Simulation summary

r²SCAN run on LaUS3 (space group Pnma) finished: net magnetization = 0.00 μB/atom
PBEsol run on Ru6PtPd (space group Fm-3m) finished: average volume per atom = 13.6 Å^3/atom
rev-vdW-DF2 run on RbTi2(PO4)3 (space group R-3c) finished: orientation-averaged shear modulus G = 57.6 GPa, E (polycrystalline average) = 149 GPa, Poisson's ratio of a randomly oriented polycrystal = 0.289, c11 = 163 GPa, c12 = 66.0 GPa, c13 = 102 GPa
r²SCAN with HSE06 band edges run on SnCa2O4 (space group #55), Sb_Sn finished: unpaired-spin count for q = +1 = 0.00, unpaired-spin count for q = 0 = 1
r²SCAN+U run on Fe4La3SrO12 (space group #6) finished: calculated density = 6.36 g/cm^3
PET-OMat-S (machine-learned potential) run on BiS2 (space group #15) finished: frequency of the lowest Γ-point optical mode (negative values denote imaginary frequencies) = -66.30 cm-1
r²SCAN run on In3Mg9Sr (space group #12) finished: L* = 91, CIELAB a* = 0.00, colour coordinate b* = 0.00, CIELAB chroma C* = 1
r²SCAN run on Pt6HfSc (space group #123) finished: bulk modulus B_0 = 234 GPa
r²SCAN run on Sn2Y2Sr2O (space group #139) finished: average volume per atom = 28.2 Å^3/atom
r²SCAN run on CuAl2-type Fe2B, isolated Se solute atom (remark: it replaces B; with a chemical potential of -0.73 eV for the replaced atom) finished: enthalpy of dissolution of the solute from its elemental form = 2.68 eV
r²SCAN+U run on UNiO4 (space group #74) finished: convex hull distance ΔE_hull = 10 meV atom⁻¹, calculated density = 8.24 g/cm^3
r²SCAN run on Cu6Zr5 (space group #65), (111) surface finished: γ_surf = 1.68 J/m^2
r²SCAN+U and HSE06 run on V2Cr4O9 (space group #165) finished: highest longitudinal-optic (LO) polar mode frequency = 740 cm-1
r²SCAN+U+rVV10 run on MnPb3Br8 (space group #21) finished: effective mass of electrons = 0.36 m₀
r²SCAN+rVV10 run on fcc Au(111)/rhombohedral B6As(0001) interface finished: smallest cross-interface atomic separation = 2.11 angstrom, interface dipole potential step ΔV = -0.0398 eV
r²SCAN with spin–orbit coupling run on half-Heusler ZnLiAs (space group #216) finished: Seebeck coefficient at zero doping and T = 600 K = -514 μV K⁻¹, Seebeck coefficient at zero doping and T = 900 K = -280 μV K⁻¹
r²SCAN run on MnTi4 (space group #87) finished: interband ε_2 at 0.5 eV = 68, interband ε_2 at 0.75 eV = 45, interband ε_2 at 1 eV = 37, interband ε_2 at 1.25 eV = 23, interband ε_2 at 1.5 eV = 26, interband ε_2 at 2 eV = 26
r²SCAN run on Al3Zn4AgLa2 (space group #115) finished: average atomic basin volume of lanthanum from Bader analysis = 23.4 Å³, average atomic basin volume of silver from Bader analysis = 22.4 Å³, average atomic basin volume of zinc from Bader analysis = 21.7 Å³, average atomic basin volume of aluminum from Bader analysis = 15.5 Å³
r²SCAN run on TaSrRbO4 (space group #11) finished: electron m* at 13° relative to the c axis = 0.68 m₀, effective mass of electrons in the plane perpendicular to that direction = 0.52 m₀
r²SCAN+rVV10 run on Ta2AuCuSe5 (space group #63) finished: theoretical energy gap = 0.00 eV
HSE06 run on W2Ba2N5 (space group #12) finished: heat of formation = -0.73 eV per atom
r²SCAN+rVV10 run on Ga2CuSe3I (space group #8) finished: convex hull distance ΔE_hull = 21 meV atom⁻¹, cohesive energy per atom = 3.40 eV per atom, calculated density = 5.39 g/cm^3, formation energy with SOC = -0.571 eV per atom
r²SCAN run on Mg3WO6 (space group P21/c) finished: bulk modulus B_0 = 155 GPa
r²SCAN run on Sc2VGaC (space group P4/mmm) finished: interband ε_2 at 3 eV = 16, interband ε_2 at 5 eV = 8.6